DFT results

Formula; Symmetry; Functional; Result
monoclinic Li2Ni3(P2O7)2; P21/c; r2SCAN+U; "average Bader volume per Li atom 3.4 Å^3; average Bader volume per Ni atom 9.0 Å^3; average Bader volume per P atom 2.8 Å^3; average Bader volume per O atom 14.3 Å^3"
KAg5Cl8; P-1; r2SCAN+rVV10; "average Bader volume per K atom 23.2 Å^3; average Bader volume per Ag atom 18.0 Å^3; average Bader volume per Cl atom 26.7 Å^3"
orthorhombic ordered MnAs0.5P0.5; Pmma; r2SCAN; "average Bader volume per Mn atom 10.9 Å^3; average Bader volume per As atom 21.5 Å^3; average Bader volume per P atom 21.1 Å^3"
monoclinic C7H7N3O2; Pc; r2SCAN+rVV10; "average Bader volume per C atom 9.8 Å^3; average Bader volume per H atom 5.0 Å^3; average Bader volume per O atom 16.0 Å^3; average Bader volume per N atom 12.1 Å^3"
monoclinic Y2CrO6; C2/c; r2SCAN; "average Bader volume per Y atom 12.5 Å^3; average Bader volume per Cr atom 6.7 Å^3; average Bader volume per O atom 13.1 Å^3"
orthorhombic ordered Hf0.5Zr0.5Nb7; Cmmm; r2SCAN; "average Bader volume per Hf atom 17.1 Å^3; average Bader volume per Zr atom 16.1 Å^3; average Bader volume per Nb atom 18.8 Å^3"
hexagonal Mo2GeC; P63/mmc; r2SCAN; "average Bader volume per Mo atom 13.1 Å^3; average Bader volume per Ge atom 17.4 Å^3; average Bader volume per C atom 9.4 Å^3"
distorted infinite-layer CaFeO2; -; r2SCAN+U; "average Bader volume per Ca atom 11.6 Å^3; average Bader volume per Fe atom 12.0 Å^3; average Bader volume per O atom 13.8 Å^3"